DFT results

Formula	Symmetry	System	Method	Result
Br2CeCl4U	Pm, no. 6	-	HSE06	sizes of the largest moments within atomic spheres (U) 2.77 μB; sizes of the largest moments within atomic spheres (Ce) 0.99 μB
AlAsGa3P3	Pmm2, no. 25	-	PET-OMat-S (machine-learned potential)	mean lattice thermal conductivity at 300 K 36.68 W/(m K); mean lattice thermal conductivity at 300 K with a single isotope of each element 37.61 W/(m K)
Ba2BiUS6	C2/m	-	r2SCAN+rVV10	mean electron effective mass 2.10 m_e
HO8Se2TlU	P21/c, no. 14	-	HSE06	computed band gap 3.86 eV
BCoFe	Ima2, no. 46	(1 0 1)-oriented surface	r2SCAN	surface energy 2.70 J/m2
Ba3Pd2Sb4	C2/m, no. 12	-	r2SCAN+rVV10	resistivity times mean free path along worst axis 75.8 ×10⁻¹⁶ Ω m²
O8Zr5	R-3m, no. 166	-	PBEsol	formation energy -3.07 eV/atom
Bi3CsSn4	P4/mmm, no. 123	-	PBEsol	density of states within about 0.2 eV of the Fermi level 0.443 states/eV per atom; elastic constant C11 60.74 GPa; elastic constant C12 16.54 GPa; elastic constant C13 29.67 GPa; elastic constant C33 28.03 GPa; elastic constant C44 0.64 GPa